PBE gives ScGe2TaO6 (space group #225) a unit cell volume (Z = 4) of 524.1 Å³. r2SCAN predicts that Y2CuSi3 (space group Imm2) has a unit cell volume of 224.3 Å³ and a number of atoms in the cell of 12.